First-principles data

| crystal | symmetry | functional | remark | result |
|---|---|---|---|---|
| MgGa2Te4 | Ama2 | DFT-r2SCAN | - | unit cell volume 915.8 Å³; number of atoms in the cell 28 |
| AlSBr | #31 | r²SCAN+D3(BJ) | - | unit cell volume 153.9 Å³; number of formula units Z 2; volume per atom 25.65 Å³ |
| BaSrTi₂O₆ | #8 | MACE-MPA-0+D3(BJ) (machine-learned potential) | - | cell volume 251.2 Å³; number of atoms in the cell 20 |
| V₄Mn₅O₁₂ | #15 | DFT-r2SCAN | - | cell volume V (Z = 4) 929.6 Å³; volume per atom 11.07 Å³ |
| In₅As₃P₂ | #5 | r²SCAN+rVV10 | - | unit cell volume (20 atoms) 540.4 Å³ |
| Pt₄Pd₃In | #139 | DFT-r2SCAN | - | unit-cell volume (Z = 2) 249.2 Å³; volume per atom 15.57 Å³ |
| K₃Sr₂OsO₆ | #12 | DFT-r2SCAN | - | unit cell volume 387.1 Å³; number of atoms in the cell 24; volume per atom 16.13 Å³ |
| BaMn₃O₄ | #167 | PBE+U | - | cell volume (hexagonal axes, 48 atoms) 716.6 Å³ |
| InI | #63 | rev-vdW-DF2 | - | unit cell volume 296.2 Å³; number of formula units Z 4 |
| Cu2FeSnS4 | I-42m | MACE-MPA-0 (machine-learned potential) | not the ground state | cell volume V (16 atoms) 322.0 Å³ |
| Ga₄P₃Sb | #121 | DFT (LDA) | - | unit cell volume 342.8 Å³; number of formula units Z 2 |
| Ba₄Ni₃Cr(P₂O₇)₄ | #1 | r²SCAN+U | - | unit cell volume 574.6 Å³; number of atoms in the cell 44 |